Computed values

| compound | space group | functional | remark | result |
|---|---|---|---|---|
| ZnYCsTe₃ | R3m, No. 160 | r²SCAN | - | cell volume V (hexagonal axes) 647.6 Å³; number of atoms in the cell 18 |
| Zn₂RuLa₂Si₃ | Amm2, No. 38 | r2SCAN+rVV10 | - | unit cell volume (Z = 2) 313.4 Å³; volume per atom 19.59 Å³ |
| CdNaTlS₂ | P2/c, No. 13 | PBEsol | - | cell volume 306.2 Å³; number of atoms in the cell 10 |
| HgSr₂AsSb | Cmc2₁, No. 36 | r²SCAN | - | unit cell volume (Z = 4) 626.1 Å³; volume per atom 31.31 Å³ |
| C₄H₁₂F₄O₂Se₂Sn₂ | P1̄, No. 2 | r2SCAN+D3(BJ) | - | unit-cell volume 305.9 Å³; number of formula units Z 1; volume per atom 11.77 Å³ |
| Sc₂Si | P4/mbm, No. 127 | r²SCAN | - | volume of the unit cell 128.8 Å³; number of atoms in the cell 6 |
| Si₄Ge₃C | Cm, No. 8 | PET-MAD-S 1.6 (machine-learned potential) | - | unit cell volume (Z = 2) 290.2 Å³ |
| Ni₉Rh₂Cr | P4/mmm, No. 123 | r²SCAN | doubtful | unit cell volume 137.0 Å³; number of atoms in the cell 12 |